Simulation summary

rev-vdW-DF2 predicts that a sheet of SnGeSSe in Pm (1 layer) has a cleavage energy of 0.56 J/m2.